With MACE-MPA-0 (machine-learned potential), we obtain for Hf2RhAg3 [No. 99] a wavenumber of the lowest-lying optical phonon at the Brillouin zone centre (negative if imaginary) of 65.71 cm⁻¹.

Calculations on ScInO3 [R3c] with vdW-DF-cx yield a formation energy of -2.82 eV per atom.

With r2SCAN meta-GGA, we obtain for Fe2RhPt6 [No. 12] an average volume per atom of 14.6 Å^3/atom.

Calculations on RhCuAl6 [No. 65] with PET-OMAD-S (machine-learned potential) (remark: without LO-TO splitting) yield a highest optical phonon frequency at Γ of 373 cm⁻¹.

Calculations on the GdY15O24(001) surface [No. 5] (terminated by YO2 over O, 2 Y, O, YO2, YO3 and GdY, from the bulk band edges) with HSE06 hybrid DFT yield a surface ionization potential of 5.94 eV.

Calculations on an Al dopant on a Mg site (Al(Mg)) in ordered Mg0.25Zn0.75S [No. 121] with HSE06 hybrid DFT yield a (1+/0) defect level above the top of the valence band of 3.57 eV and a (1+/0) defect level below the bottom of the conduction band of 0.05 eV.

Calculations on CeInTe2 [R-3m] with r2SCAN+rVV10 yield a Te 5s orbital occupancy per atom of 1.7, a barycentre of the filled part of the Te 5s band referenced to the valence band edge Ev of -11.19 eV, a Te 5p orbital occupancy per atom of 4.4 and a barycentre of the filled part of the Te 5p band referenced to the valence band edge Ev of -2.75 eV.

With HSE06 + spin-orbit coupling, we obtain for Ag2Sc2ZrS6 [No. 162] an intrinsic S at T = 900 K (DOS scattering model) of 109 μV/K.

With r2SCAN+rVV10, we obtain for CsHS6 [No. 2] a Cs 5p orbital occupancy per atom of 6.0, a barycentre of the filled part of the Cs 5p band referenced to the valence band edge Ev of -8.05 eV, a H 1s orbital occupancy per atom of 0.7, a barycentre of the filled part of the H 1s band referenced to the valence band edge Ev of -6.65 eV, a S 3p orbital occupancy per atom of 4.2 and a barycentre of the filled part of the S 3p band referenced to the valence band edge Ev of -3.56 eV.

Calculations on a neutral P antisite on the Cu site (P(Cu)) in YCu4P2 [No. 136] (supercell size: 28 atoms, reference: pure elements) with r2SCAN+SOC (remark: doubtful: it includes the strain energy of another functional's geometry) yield a defect formation energy of 1.56 eV.

With r2SCAN+rVV10 with HSE06 band edges, we obtain for In vacancy in In7AlAs8 [F-43m] (site 4a at 0 0 0, in the growth that favours it most) (remark: further charges may be stable) a formation energy for EF in the middle of the band gap of 2.33 eV.

With SCAN, we obtain for LiYAuIn [No. 216] an average volume per atom of 19.5 Å^3/atom.